Calculated properties

| Formula | Space group | Theory | Result |
|---|---|---|---|
| Sr2SI2 | P-3m1, #164 | PET-OMAD-S+D3(BJ) (machine-learned potential) | conventional cell volume (5 atoms) 167.9 Å³ |
| PdW3 | Pm-3n, #223 | mBEEF | cell volume (Z = 2) 121.2 Å³ |
| RhSm2Ge2 | C2/m, #12 | DFT (r2SCAN) | unit cell volume (Z = 4) 432.8 Å³ |
| SrH2 | Fm-3m | DFT (PBEsol) | cell volume 195.0 Å³; number of formula units Z 4 |
| Al2Ni3Ca | P6/mmm, #191 | PET-OMat-S (machine-learned potential) | volume of the unit cell 90.86 Å³; number of atoms in the cell 6 |
| SnAu3Ag | P2_13, #198 | DFT (r2SCAN) | unit-cell volume (20 atoms) 387.0 Å³ |
| Mg2PbSeTe2 | Imm2, #44 | DFT (PBEsol) | cell volume (12 atoms) 418.1 Å³ |
| HgMg4S5 | Cmc2_1, #36 | hybrid DFT (HSE06) | conventional cell volume 932.0 Å³; number of atoms in the cell 40; volume per atom 23.30 Å³ |
| Ba2Ca4P2SbAs | I4mm | SevenNet-l3i5 (machine-learned potential) | volume of the unit cell 767.3 Å³; number of atoms in the cell 20; volume per atom 38.36 Å³ |
| GaCdCuS3 | Cm, #8 | DFT (r2SCAN) | cell volume (12 atoms) 247.9 Å³ |
| Zn5Pd | Cmmm, #65 | DFT (r2SCAN) | unit cell volume (12 atoms) 166.6 Å³ |
| Ti2NbMo5 | P42/mmc | DFT (PBEsol) | conventional cell volume 247.2 Å³; number of formula units Z 2 |
| Sn2In2TlCl7 | C2/m, #12 | r²SCAN+rVV10 | volume of the conventional unit cell 773.3 Å³; number of formula units Z 2; volume per atom 32.22 Å³ |
| rocksalt BaO | - | AM05 | unit cell volume 169.2 Å³; number of atoms in the cell 8 |
| ZnHgCd2S4 | Pmm2, #25 | WC | volume of the conventional unit cell 189.2 Å³; number of formula units Z 1 |
| Na2PdTe2 | Immm | r²SCAN+rVV10 | unit cell volume (10 atoms) 267.8 Å³ |